{"compound": "orthorhombic AgYBaS3", "space_group": "Cmcm, #63", "system": "temperature: 600 K", "method": "r2SCAN", "median free path of the heat carriers [nm]": 6.4, "median velocity of the phonons responsible for heat conduction [km/s]": 2.2, "τ_median of heat-conducting phonons [ps]": 3.6}
{"compound": "tetragonal Al2CuAgTe4", "space_group": "I-4, #82", "system": "temperature: 600 K", "method": "r2SCAN+rVV10", "median free path of the heat carriers [nm]": 58, "median velocity of the phonons responsible for heat conduction [km/s]": 1.8, "τ_median of heat-conducting phonons [ps]": 26}
{"compound": "M-type lutetium tantalate", "system": "temperature: 300 K", "method": "r2SCAN", "median free path of the heat carriers [nm]": 22, "median velocity of the phonons responsible for heat conduction [km/s]": 2.6, "τ_median of heat-conducting phonons [ps]": 8.0}